At the r2SCAN level, CsTl (010) (Fddd) (CsTl termination above Cs<sub>4</sub>Tl<sub>4</sub>) shows an outward displacement of the outermost Cs atoms relative to the slab centre of 0.12 angstrom and an outward displacement of the outermost Tl atoms relative to the slab centre of 0.10 angstrom.

According to HSE06+D3(BJ), C4H8N2OS (P21/c) (at 4 GPa) (remark: doubtful: the cell may not be fully relaxed; without LO-TO splitting) has a highest-frequency Γ mode without LO–TO splitting of 3595 cm-1.